First-principles data

[RPBE] (10-10)-oriented Sc2Ni12P7 surface in P-6: adsorption energy of C by RPBE = 2.78 eV, adsorption energy of O by RPBE = -1.22 eV, adsorption energy of C less that of O by RPBE = 4.00 eV
[RPBE] (21-2)-oriented Ni2IrPt2Cu9Ga2 surface in P2/m: adsorption energy of C by RPBE = 2.66 eV